formula, space group, functional, bulk modulus [GPa]
rhombohedral KAl3(SO4)2(OH)6, R-3m, "r2SCAN+D3, Reuss's bound, as under hydrostatic pressure", 62
monoclinic Bi2PdZrO6, C2, r²SCAN, 106
monoclinic BaMgB2O5, P21/c, r²SCAN, 74
Al3GaC2O2, Fmm2, SevenNet-l3i5 (machine-learned potential), 161
tetragonal La3Si6N11, P4bm, r²SCAN, 163
rhombohedral Al5N2PAs2, R3m, PET-MAD-S 1.6 (machine-learned potential), 97
cubic Ni2SiSe4, Fd-3m, optPBE-vdW, 76
rhombohedral LiLa2NbO6, R3, MACE-MPA-0 (machine-learned potential), 58
Sr3RhTiO7, I4mm, r²SCAN, 153
tetragonal HfZrTaCu, I4/mmm, HSE06, 133
cubic Hf4CF3, Pm-3m, SevenNet-l3i5 (machine-learned potential), 171
Mg6Ga5Sn, Cmmm, r²SCAN, 53